At the hybrid DFT (HSE06) level, Sc7HfV7O32C (Cm) shows a unit-cell volume (Z = 2) of 1110 Å³.